NaCu(SO4)F (110) surface [C2/c, #15], terminated by O over Na by r2SCAN meta-GGA -> Cu magnetic moment (topmost sites, within atomic spheres) 0.71 μ_B
L12 TiCo3 (111) surface, terminated by TiCo3 over TiCo3 by r2SCAN meta-GGA -> Ti magnetic moment (topmost sites, within atomic spheres) 0.84 μ_B, Co magnetic moment (topmost sites, within atomic spheres) 1.58 μ_B
TaCo2B [P21/c], (010) surface, ending in 2 Co over TaB by r2SCAN meta-GGA -> Co magnetic moment (topmost sites, within atomic spheres) 1.33 μ_B
TiAu2 (001) surface [I4/mmm, #139], terminated by Au over Ti by r2SCAN meta-GGA -> Ti magnetic moment (topmost sites, within atomic spheres) 0.73 μ_B